{"formula": "inverse spinel Zn2SnO4", "sg": "Imma", "case": "interstitial H, in the growth that favours it most", "xc": "r2SCAN with HSE06 band edges", "formation energy with Fermi level at valence band top (charge +1) [eV]": -1.37, "formation energy with Fermi level at valence band top (charge 0) [eV]": 1.41}
{"formula": "WO(P2O7)", "sg": "C2/m", "case": "interstitial oxygen (O_{i}), at the defect's most favorable μ limit", "xc": "r2SCAN+rVV10 with HSE06 band edges", "formation energy with Fermi level at valence band top (charge +1) [eV]": 1.20, "formation energy with Fermi level at valence band top (charge 0) [eV]": 2.44, "formation energy with Fermi level at valence band top (charge -1) [eV]": 6.20, "formation energy with Fermi level at valence band top (charge -2) [eV]": 8.39}